DFT results

r2SCAN predicts that W2Cr3B4 [P21/c] has a density of states at the Fermi energy including spin-orbit interaction of 0.55 per eV per atom and a cohesive energy including spin-orbit coupling of 5.98 eV/atom.
PBEsol predicts that HfSi2GeO8 [Cmm2] has a lowest q = 0 optical phonon frequency ν_opt (minus sign if imaginary) of 50.03 cm^-1.
r²SCAN shifted to the HSE06 gap gives Na2Li3CuO4 [C2/m] a photon energy hν at the 1 per micron onset of direct absorption of 3.15 eV, a computed energy difference ΔE (absorption onset minus band gap) of 0.58 eV, a photon energy hν at the 10 per micron onset of direct absorption of 3.31 eV, an α_dir(589 nm) of 0.00 per μm and an ideal solar conversion efficiency of a 0.5 micron thick PV cell without phonon-assisted absorption of 2.4 %.
HSE06+SOC predicts that holes in Sc3TaO7 [C2221] has a Seebeck coefficient (1e+18 cm⁻³ doping, 300 K) of 643 uV/K, a Seebeck coefficient (1e+19 cm⁻³ doping, 300 K) of 446 uV/K, a Seebeck coefficient (1e+20 cm⁻³ doping, 300 K) of 260 uV/K and a Seebeck coefficient (1e+21 cm⁻³ doping, 300 K) of 104 uV/K.
r²SCAN+rVV10 with HSE06 band edges gives a Hg vacancy defect in Na4HgP2 [R-3m] a 0–0 transition energy for electron capture starting from charge state +1 of 0.87 eV, a relaxation energy for electron capture in charge state +1 of 0.36 eV, a ⟨ħω⟩ (e⁻ capture, initial q = +1) of 29 meV, a S (Huang–Rhys, lower bound) for e⁻ capture at q = +1 of 12.4, a classical barrier for nonradiative electron capture in the +1 charge state of 0.17 eV and a PL peak position for radiative electron capture by the +1 charge state of 0.50 eV.
r2SCAN gives Sc5ZrIr6 [Immm] an imaginary part of the interband dielectric function at 0.5 eV of 65, an imaginary part of the interband dielectric function at 0.75 eV of 36, an imaginary part of the interband dielectric function at 1 eV of 30, an imaginary part of the interband dielectric function at 1.25 eV of 31, an imaginary part of the interband dielectric function at 1.5 eV of 24 and an imaginary part of the interband dielectric function at 2 eV of 12.
r2SCAN predicts that alpha-KYW2O8 has an average electron effective mass of 4.10 m0.
r2SCAN gives a-Ni–N (64 at.% Ni and 36 at.% N) (remark: a learned potential made the glass) a mass per unit volume of 6.695 g/cm³, a ⟨CN⟩ of 8.34, an average bond length d_avg of 2.294 Å and a per-atom formation energy of 0.213 eV/atom.
r2SCAN predicts that a neutral Al-on-Ru antisite (next to 6 Al, 2 P and 6 Ru) in Ru6Al5P [Immm] (24-atom cell) has a DOS within ~0.4 eV of EF of 0.259 states/eV per atom.
PBEsol predicts that Ti4GeC2S [P-6m2] has a lowest q = 0 optical phonon frequency ν_opt (minus sign if imaginary) of 110.2 cm^-1, a phonon-limited in-plane resistivity ρab at 300 K of 24.43 micro-ohm cm, a total EPC strength λ of 0.317 and an electron MFP at 300 K of 7.631 nm.
r²SCAN with HSE06 band edges predicts that an O vacancy defect in kyawthuite (BiSbO4) [C2/c] (site 8f at 0.1 0.09 0.96) (remark: further charges may be stable) has a transition level (+2/0) above Ev of 2.43 eV, a transition level (+2/0) below Ec of 1.86 eV, an acceptor level (0/−1) above Ev of 3.79 eV, an acceptor level (0/−1) below Ec of 0.51 eV, a double acceptor level (−1/−2) above Ev of 3.81 eV and a double acceptor level (−1/−2) below Ec of 0.48 eV.
DD-RSH-CAM predicts that Cs2K4SeS2 [P-3m1] has a computed fundamental gap at the DD-RSH-CAM level of 4.40 eV.
PBEsol gives Ba2CaSeO6 [Fm-3m] an average electron effective mass of 0.51 m0.
r²SCAN+D3(BJ) predicts that Sb8Se5STe6 [Cm] (-1.5% uniaxial strain along [100]) has a maximum distance from Se to its first-shell neighbors of 2.879 Å and a ⟨ε⊥⟩ of 0.324 %.
r2SCAN predicts that VNi2Zn [Fm-3m] has a formation energy per atom of -0.18 eV/atom.
r²SCAN+DMFT at 600 K with a fixed double counting gives Cr2GeC [R-3m] (double counting: fixed, bands: r2scan, kelvin: 600) a percentage of magnetic-ion-derived states at the poorer edge of the DMFT gap Eg, reported as 0 if Eg is zero or set by a wide band of 0.00 %.
r²SCAN+U+rVV10 shifted to the HSE06 gap predicts that NaCd2MnBr8 [P2/m] has a static refractive index n(0) of 2.18, a high-frequency dielectric constant of 4.73, an optical constant n at 589 nm of 2.02, a birefringence Δn at long wavelengths of 0.339, a Δn(589 nm) of 0.301 and a photon energy hν at the 1 per micron onset of direct absorption of 1.41 eV.
PET-MAD-S 1.6+D3(BJ) (machine-learned potential) predicts that AgCuAl2Se4 [I-42m] has a VRH shear modulus G of 23.07 GPa, an aggregate Young's modulus Y (VRH) of 61.96 GPa, an elastic modulus C11 of 82.32 GPa, an elastic modulus C12 of 57.71 GPa, an elastic modulus C13 of 54.99 GPa and an elastic modulus C33 of 91.00 GPa.
HSE06 predicts that MgAlC [R-3m] has a computed VBM–CBM gap of 0.00 eV.
GW (G0W0@PBE) gives rock salt GaTe a DOS within ~0.2 eV of EF of 0.401 states/eV per atom and an average Fermi velocity of 11.38 10⁵ m/s.
r2SCAN gives CaPdGe [P-62m] an average net Bader charge per Ca atom of 1.36 e, an average net Bader charge per Pd atom of -0.98 e and an average net Bader charge per Ge atom of -0.38 e.
r2SCAN predicts that La2Pd2Sn [P4/mbm] has an imaginary part of the interband dielectric function at 3 eV of 14 and an imaginary part of the interband dielectric function at 5 eV of 8.0.
r²SCAN+rVV10 predicts that UTe2I2 [C2/m] has a me* at 7° from [101] of 3.9 m0, a me* at 6° from [10−1] of 12 m0 and an electron effective mass along the b axis of 46 m0.
HSE06 predicts that CoTeCl [P2_1/m] has a computed VBM–CBM gap of 1.54 eV.
r²SCAN+rVV10 with HSE06 band edges predicts that Li on Cd's site in HgCd3Te4 [P-4m2] (site 1d at 0 0 0.5) has an acceptor level (0/−1) above Ev of 0.03 eV and an acceptor level (0/−1) below Ec of 1.08 eV.
r2SCAN predicts that Mg2Ir5SnSi2 [P4/mbm] has a reflectivity for light of wavelength 450 nm of 48 %, a reflectivity for light of wavelength 550 nm of 57 %, a reflectivity for light of wavelength 633 nm of 58 % and a reflectivity for light of wavelength 650 nm of 59 %.
r2SCAN gives CaPtIn4 [Cmcm] a formation energy per atom of -0.59 eV/atom.
r2SCAN predicts that recoil-free γ-ray resonance absorption by tin-119 in Ti2RhSn [P4/mmm] has a chemical isomer shift of tin relative to SnO2 or CaSnO3 of 1.48 mm/s, a ΔEQ(Sn) of 0.67 mm/s, an EFG Vzz (Sn) of -8.07 ×10²¹ V/m² and a Sn quadrupolar asymmetry parameter ηQ of 0.00.
r2SCAN gives Cr-site Ni in A15 Cr3Rh (1 in 24) (remark: doubtful: it includes the strain energy of another functional's geometry) a substitution energy of -0.34 eV.
r2SCAN gives La3MgAg4 [P4/mmm] a reflectivity for light of wavelength 450 nm of 52 %, a reflectivity for light of wavelength 550 nm of 54 %, a reflectivity for light of wavelength 633 nm of 58 % and a reflectivity for light of wavelength 650 nm of 59 %.
r2SCAN gives LaYSn [I4/mmm] an imaginary part of the interband dielectric function at 3 eV of 10 and an imaginary part of the interband dielectric function at 5 eV of 8.3.
r²SCAN+rVV10 predicts that As2S5 [Fdd2] has a ∂Eg/∂p of -228 meV/GPa, a computed volume deformation potential of the band gap aV of 2.17 eV, a computed hydrostatic deformation potential of the lowest direct gap (dE/d ln V) of 0.17 eV and a K of 9.5 GPa.